r2SCAN predicts that Rh5TiSi (P4/mmm) has a wavelength (dip in reflectance) of 600 nm and a reflectance (dip in reflectance) of 53 %.

r2SCAN predicts that Nb5Ta4Ti2 (P-1) has a wavelength (dip in reflectance) of 540 nm and a reflectance (dip in reflectance) of 47 %.

r2SCAN gives In2Mg5Sc (Amm2) a wavelength (dip in reflectance) of 510 nm and a reflectance (dip in reflectance) of 61 %.

r2SCAN gives ZnRh4Zr3 (R-3m) a wavelength (dip in reflectance) of 560 nm and a reflectance (dip in reflectance) of 40 %.

r2SCAN predicts that Pd6SrAs4 (P-6m2) has a wavelength (dip in reflectance) of 470 nm and a reflectance (dip in reflectance) of 39 %.

r2SCAN predicts that IrRhCr (I4mm) has a wavelength (dip in reflectance) of 440 nm and a reflectance (dip in reflectance) of 65 %.

r2SCAN predicts that Ru2MnTi3 (P4/mmm) has a wavelength (dip in reflectance) of 450 nm and a reflectance (dip in reflectance) of 53 %.

r2SCAN predicts that In5Mg4Ca (P4/mmm) has a wavelength (dip in reflectance) of 450 nm and a reflectance (dip in reflectance) of 71 %.